DFT results

Formula, Space group, System, Method, Remark, Result
Na2Te2O5, C2/c, "Nb on Te's site, site 8f at 0.06 0.5 0.18", r²SCAN with HSE06 band edges, -, "ZPL energy for electron capture by the +1 charge state 2.05 eV; Franck–Condon relaxation energy on electron trapping by the +1 charge state 1.63 eV; ⟨ħω⟩ (e⁻ capture, initial q = +1) 27 meV; lower bound on the HR factor for electron capture at charge +1 60.2; classical barrier for nonradiative electron capture in the +1 charge state 0.03 eV"
Bi2MgO4, C2/m, Ni on Mg's site, r²SCAN with HSE06 band edges, -, "ZPL energy for electron capture by the +1 charge state 2.01 eV; Franck–Condon relaxation energy on electron trapping by the +1 charge state 1.07 eV; ⟨ħω⟩ (e⁻ capture, initial q = +1) 55 meV; lower bound on the HR factor for electron capture at charge +1 19.5; Eem (radiative e⁻ capture, initial charge +1) 0.94 eV"
GeNb2O6, Cc, "W_Nb, site 4a: 0.33 0.26 0.02", r²SCAN with HSE06 band edges, further charges may be stable, zero-phonon energy for hole capture at a centre of charge 0 1.99 eV; E_rel (h⁺ capture at q = 0) 0.47 eV; avg. phonon energy (h⁺ capture at q = 0) 66 meV; lower-bound Huang-Rhys factor for capture of a hole by the defect with charge 0 7.1; classical NMP hole-capture barrier (initial charge state 0) 1.24 eV; photoluminescence peak energy for radiative recombination of a valence-band hole with the defect in charge state 0 1.52 eV
BaCa2Si3O9, P-1, "N on O's site, site 2i at 0.14 0.86 0.35", r²SCAN with HSE06 band edges, -, "ZPL energy for electron capture by the 0 charge state 4.40 eV; Franck–Condon relaxation energy on electron trapping by the 0 charge state 1.41 eV; ⟨ħω⟩ (e⁻ capture, initial q = 0) 78 meV; lower bound on the HR factor for electron capture at charge 0 18.1; Eem (radiative e⁻ capture, initial charge 0) 2.99 eV"
C8H20Cl4N2Pb, P21/c, "H vacancy, site 4e at 0.48 0.71 0.28", r²SCAN+rVV10 with HSE06 band edges, "further charges may be stable; By its imaginary polar vibration the perfect crystal would distort at 0 K, and these numbers are for the undistorted form", ZPL energy for electron capture by the +1 charge state 3.21 eV; classical barrier for nonradiative electron capture in the +1 charge state 0.00 eV
cubic perovskite BaSnO3, -, V_O, DD-RSH-CAM, further charges may be stable, zero-phonon energy for hole capture at a centre of charge +1 3.26 eV; E_rel (h⁺ capture at q = +1) 0.88 eV; avg. phonon energy (h⁺ capture at q = +1) 53 meV; lower-bound Huang-Rhys factor for capture of a hole by the defect with charge +1 16.7; classical NMP hole-capture barrier (initial charge state +1) 1.60 eV; photoluminescence peak energy for radiative recombination of a valence-band hole with the defect in charge state +1 2.38 eV
GaPSeS3, P1, S on Ga's site, r²SCAN with HSE06 band edges, -, "ZPL energy for electron capture by the 0 charge state 1.90 eV; Franck–Condon relaxation energy on electron trapping by the 0 charge state 0.69 eV; ⟨ħω⟩ (e⁻ capture, initial q = 0) 31 meV; classical barrier for nonradiative electron capture in the 0 charge state 0.53 eV; Eem (radiative e⁻ capture, initial charge 0) 1.21 eV; free-to-bound emission linewidth at 300 K (electron capture in charge state 0) 0.47 eV"
NaPbB5O9, P21/c, "Be_B, at (0.33, 0.11, 0.73) on a 4e lattice site", r²SCAN with HSE06 band edges, -, "ZPL energy for electron capture by the 0 charge state 4.85 eV; Franck–Condon relaxation energy on electron trapping by the 0 charge state 1.35 eV; ⟨ħω⟩ (e⁻ capture, initial q = 0) 98 meV; classical barrier for nonradiative electron capture in the 0 charge state 2.26 eV; Eem (radiative e⁻ capture, initial charge 0) 3.50 eV; free-to-bound emission linewidth at 300 K (electron capture in charge state 0) 0.88 eV"
Mg5(BO3)3F, Pnma, "Si_B, 8d site (0.07, 0.58, 0.04)", r²SCAN with HSE06 band edges, -, zero-phonon energy for hole capture at a centre of charge -1 4.80 eV; E_rel (h⁺ capture at q = -1) 1.78 eV; avg. phonon energy (h⁺ capture at q = -1) 103 meV; lower-bound Huang-Rhys factor for capture of a hole by the defect with charge -1 17.2; classical NMP hole-capture barrier (initial charge state -1) 1.29 eV; photoluminescence peak energy for radiative recombination of a valence-band hole with the defect in charge state -1 3.03 eV
chalcopyrite LiAlTe2, -, V_Li, r²SCAN+rVV10 with HSE06 band edges, further charges may be stable, "ZPL energy for electron capture by the 0 charge state 2.43 eV; Franck–Condon relaxation energy on electron trapping by the 0 charge state 0.27 eV; ⟨ħω⟩ (e⁻ capture, initial q = 0) 31 meV; lower bound on the HR factor for electron capture at charge 0 8.6; classical barrier for nonradiative electron capture in the 0 charge state 4.44 eV; Eem (radiative e⁻ capture, initial charge 0) 2.17 eV"
CaGa2S4, Fddd, "N_S, 32h site at (0.0, 0.34, 0.5)", r²SCAN with HSE06 band edges, -, "ZPL energy for electron capture by the 0 charge state 3.04 eV; Franck–Condon relaxation energy on electron trapping by the 0 charge state 1.02 eV; ⟨ħω⟩ (e⁻ capture, initial q = 0) 26 meV; lower bound on the HR factor for electron capture at charge 0 39.5; classical barrier for nonradiative electron capture in the 0 charge state 0.99 eV; Eem (radiative e⁻ capture, initial charge 0) 2.01 eV"
Be2Si2AsP3, C2, "O on P's site, site 2b at 0 0.23 0.5", r²SCAN with HSE06 band edges, -, zero-phonon energy for hole capture at a centre of charge 0 1.12 eV; E_rel (h⁺ capture at q = 0) 0.67 eV; avg. phonon energy (h⁺ capture at q = 0) 26 meV; lower-bound Huang-Rhys factor for capture of a hole by the defect with charge 0 26.2; classical NMP hole-capture barrier (initial charge state 0) 0.07 eV
laurionite-type Pb(OH)I, -, S_O, r²SCAN with HSE06 band edges, -, "ZPL energy for electron capture by the +1 charge state 3.09 eV; Franck–Condon relaxation energy on electron trapping by the +1 charge state 1.02 eV; ⟨ħω⟩ (e⁻ capture, initial q = +1) 30 meV; classical barrier for nonradiative electron capture in the +1 charge state 1.05 eV; Eem (radiative e⁻ capture, initial charge +1) 2.07 eV; free-to-bound emission linewidth at 300 K (electron capture in charge state +1) 0.57 eV"
CuAu-ordered GaAlN2, -, V_N, r²SCAN with HSE06 band edges, -, zero-phonon energy for hole capture at a centre of charge 0 3.49 eV; E_rel (h⁺ capture at q = 0) 0.74 eV; avg. phonon energy (h⁺ capture at q = 0) 58 meV; lower-bound Huang-Rhys factor for capture of a hole by the defect with charge 0 12.9; classical NMP hole-capture barrier (initial charge state 0) 2.55 eV; photoluminescence peak energy for radiative recombination of a valence-band hole with the defect in charge state 0 2.75 eV
rhombohedral SbI3, R-3, Te on Sb's site, r²SCAN+rVV10 with HSE06 band edges, -, zero-phonon energy for hole capture at a centre of charge -1 1.35 eV; E_rel (h⁺ capture at q = -1) 0.41 eV; avg. phonon energy (h⁺ capture at q = -1) 9 meV; lower-bound Huang-Rhys factor for capture of a hole by the defect with charge -1 44.2; classical NMP hole-capture barrier (initial charge state -1) 0.53 eV; photoluminescence peak energy for radiative recombination of a valence-band hole with the defect in charge state -1 0.93 eV
defect chalcopyrite ZnGa2Te4, I-4, "Si_Ga, site 2b, x/a = 0, y/b = 0, z/c = 0.5", r²SCAN+rVV10 with HSE06 band edges, -, zero-phonon energy for hole capture at a centre of charge -1 1.38 eV; E_rel (h⁺ capture at q = -1) 1.05 eV
Ag2SnGeS4, Pmn21, "V_S, site 4b, x/a = 0.2, y/b = 0.19, z/c = 0.59", r²SCAN with HSE06 band edges, further charges may be stable, "ZPL energy for electron capture by the +2 charge state 1.54 eV; Franck–Condon relaxation energy on electron trapping by the +2 charge state 0.66 eV; ⟨ħω⟩ (e⁻ capture, initial q = +2) 27 meV; lower bound on the HR factor for electron capture at charge +2 24.6; classical barrier for nonradiative electron capture in the +2 charge state 0.29 eV; Eem (radiative e⁻ capture, initial charge +2) 0.88 eV"
Ag3NSeO3, R3c, V_N, r²SCAN with HSE06 band edges, "Its formation energy is below zero at every Fermi level, so either the crystal takes up this defect in bulk, or a competing phase that would limit it isn't listed", "zero-phonon energy for hole capture at a centre of charge 0 1.02 eV; E_rel (h⁺ capture at q = 0) 0.37 eV; avg. phonon energy (h⁺ capture at q = 0) 24 meV; classical NMP hole-capture barrier (initial charge state 0) 0.28 eV; photoluminescence peak energy for radiative recombination of a valence-band hole with the defect in charge state 0 0.64 eV; spectral width of the emission at T = 300 K (h⁺ capture, initial q = 0) 0.34 eV"
In3AlAs4, P-43m, As on In's site, r²SCAN+rVV10 with HSE06 band edges, -, "ZPL energy for electron capture by the +2 charge state 0.69 eV; Franck–Condon relaxation energy on electron trapping by the +2 charge state 0.18 eV; ⟨ħω⟩ (e⁻ capture, initial q = +2) 24 meV; lower bound on the HR factor for electron capture at charge +2 7.6; classical barrier for nonradiative electron capture in the +2 charge state 0.36 eV; Eem (radiative e⁻ capture, initial charge +2) 0.51 eV"
Be5Te3Se2, I-4m2, "F_Te, Wyckoff position 4f (0, 0.5, 0.64)", r²SCAN with HSE06 band edges, -, zero-phonon energy for hole capture at a centre of charge 0 1.78 eV; E_rel (h⁺ capture at q = 0) 0.64 eV; avg. phonon energy (h⁺ capture at q = 0) 40 meV; lower-bound Huang-Rhys factor for capture of a hole by the defect with charge 0 16.2; classical NMP hole-capture barrier (initial charge state 0) 0.51 eV; photoluminescence peak energy for radiative recombination of a valence-band hole with the defect in charge state 0 1.14 eV
Bi3GaS6, Cmc21, interstitial S, r²SCAN+rVV10 with HSE06 band edges, further charges may be stable, ZPL energy for electron capture by the +4 charge state 1.28 eV; classical barrier for nonradiative electron capture in the +4 charge state 0.03 eV
tungstenite (WS2), P63/mmc, Ru_W, HSE06, -, "ZPL energy for electron capture by the +1 charge state 1.24 eV; Franck–Condon relaxation energy on electron trapping by the +1 charge state 0.20 eV; ⟨ħω⟩ (e⁻ capture, initial q = +1) 20 meV; lower bound on the HR factor for electron capture at charge +1 10.4; classical barrier for nonradiative electron capture in the +1 charge state 1.31 eV; Eem (radiative e⁻ capture, initial charge +1) 1.03 eV"
ZnSb2O4, P42/mbc, Ni on Zn's site, r²SCAN with HSE06 band edges, -, "ZPL energy for electron capture by the +1 charge state 2.78 eV; Franck–Condon relaxation energy on electron trapping by the +1 charge state 0.97 eV; ⟨ħω⟩ (e⁻ capture, initial q = +1) 66 meV; lower bound on the HR factor for electron capture at charge +1 14.7; Eem (radiative e⁻ capture, initial charge +1) 1.81 eV"
BaZn2Si2O7, Cmcm, Zn_Ba, r²SCAN with HSE06 band edges, -, "ZPL energy for electron capture by the +1 charge state 4.23 eV; Franck–Condon relaxation energy on electron trapping by the +1 charge state 1.32 eV; ⟨ħω⟩ (e⁻ capture, initial q = +1) 69 meV; lower bound on the HR factor for electron capture at charge +1 19.0; classical barrier for nonradiative electron capture in the +1 charge state 1.61 eV; Eem (radiative e⁻ capture, initial charge +1) 2.91 eV"